DFT results

According to r²SCAN+D3(BJ), Mg2SeIBr in C2/m has a conventional cell volume of 524.2 Å³ and a number of atoms in the cell of 20.

According to DFT-PBE, Li2NaAs in P63/mmc has a unit cell volume (8 atoms) of 157.5 Å³ and a volume per atom of 19.69 Å³.

According to r²SCAN+U, V2Ba3O7 in I4/mmm has a unit cell volume of 337.0 Å³, a number of formula units Z of 2 and a volume per atom of 14.04 Å³.

At the r²SCAN+rVV10 level, ScNiSe in P3 shows a volume of the unit cell (63 atoms) of 1123 Å³.

According to DFT-HSE06, lanthanum metaborate in Cc has a unit cell volume (Z = 4) of 376.8 Å³.

According to DFT (LDA), ZnHg2Cd3S6 in P3m1 has a cell volume of 280.7 Å³ and a number of atoms in the cell of 12.

At the PBEsol+D3(BJ) level, corundum-type indium sesquioxide shows a cell volume V (hexagonal axes) of 384.6 Å³, a number of atoms in the cell of 30 and a volume per atom of 12.82 Å³.

According to DFT-PBEsol, Ca2Mn2Rh2AsP3 in C2 (remark: doubtful: it relaxed to a cell whose proportions differ from the given one's by over 8%) has a conventional cell volume of 309.3 Å³ and a number of formula units Z of 2.

According to r²SCAN+rVV10, CuCoHf2Ge2 in P3m1 has a volume of the unit cell (Z = 1) of 92.94 Å³.

According to DFT-r2SCAN, In3Ir4Sb3Te6 in R3 has a unit-cell volume (hexagonal axes, Z = 3) of 1251 Å³.

At the r²SCAN+D3 level, pyrophanite (manganese metatitanate) in R-3 (remark: D3 may have made this false) shows a volume of the unit cell (hexagonal axes) of 326.1 Å³, a number of atoms in the cell of 30 and a volume per atom of 10.87 Å³.

According to DFT-HSE06, IrSnZnMgSbO8 in P21 has a unit cell volume (Z = 2) of 308.9 Å³.

According to DFT-r2SCAN, caesium hexafluorobismuthate in R-3 has a unit cell volume (hexagonal axes, Z = 3) of 448.8 Å³ and a volume per atom of 18.70 Å³.

At the optB88-vdW level, ordered SrSn2Sb0.5As1.5 in Cm shows a conventional cell volume of 621.4 Å³ and a number of atoms in the cell of 20.

According to DFT-r2SCAN, ordered Na0.25Li0.75H in P4/mmm has a unit cell volume of 78.48 Å³, a number of atoms in the cell of 8 and a volume per atom of 9.810 Å³.

At the DFT-r2SCAN level, Ga3Nb2Ti in Cmmm shows a volume of the unit cell of 192.1 Å³ and a number of formula units Z of 2.

At the BEEF-vdW level, BaSrPd2Al4 in Amm2 shows a cell volume V of 382.8 Å³ and a number of formula units Z of 2.

According to PET-OMat-S (machine-learned potential), Ga4Cu2Au3Ag in Amm2 has a conventional cell volume (Z = 2) of 329.8 Å³.

According to HSEsol, InBi8Ag7Cs16Br48 in R3 has a conventional cell volume (hexagonal axes, Z = 3) of 8534 Å³.

According to PET-OMat-S+D3(BJ) (machine-learned potential), H12CuSnN2O6 in P-1 has a unit cell volume (Z = 1) of 168.0 Å³.

According to r²SCAN+SOC, alpha-copper indium selenide has a unit cell volume of 393.0 Å³, a number of atoms in the cell of 16 and a volume per atom of 24.56 Å³.

According to DFT-r2SCAN, Bi8La10O27 in P1 has a unit-cell volume (45 atoms) of 817.7 Å³.

At the PET-OMat-S (machine-learned potential) level, SnCSi2O8 in P3m1 shows a cell volume V (12 atoms) of 212.9 Å³.

According to DFT-r2SCAN, AlVCo2 in Fm-3m has a unit cell volume (Z = 4) of 187.2 Å³.

According to DFT-PBE, NbTaLi2O6 in R3 has a volume of the conventional unit cell (hexagonal axes) of 325.5 Å³ and a number of formula units Z of 3.

At the DFT-r2SCAN level, Ir7Mo in P-6m2 shows a cell volume V of 114.7 Å³, a number of formula units Z of 1 and a volume per atom of 14.33 Å³.

At the SCAN level, AlSrO3 in Pm-3m shows a unit-cell volume (Z = 1) of 54.48 Å³.

At the PET-OMAD-S (machine-learned potential) level, cubic Laves phase Al2Sc shows a volume of the unit cell of 426.3 Å³ and a number of formula units Z of 8.

At the DFT (LDA) level, ordered HfS0.75Se0.25Te in P3m1 shows a volume of the conventional unit cell of 299.8 Å³ and a number of atoms in the cell of 12.

According to DFT-r2SCAN, Y3La3Si4 in Amm2 has a cell volume V (Z = 2) of 512.8 Å³.

According to DFT-r2SCAN, NaSbN2 in I-42d has a unit-cell volume (Z = 4) of 249.8 Å³.

According to r²SCAN+D3(BJ)-ATM+SOC, Al3ZnZr2 in P63/mmc has a unit cell volume (12 atoms) of 205.3 Å³.